{"formula": "Al3N2P", "sg": "#44", "xc": "MACE-MPA-0 (machine-learned potential)", "cell volume V [Å³]": 158.7, "number of formula units Z": 2}
{"formula": "Hf36CoSi17C18", "sg": "#38", "xc": "r2SCAN", "cell volume V [Å³]": 2229, "number of formula units Z": 2, "volume per atom [Å³]": 15.48}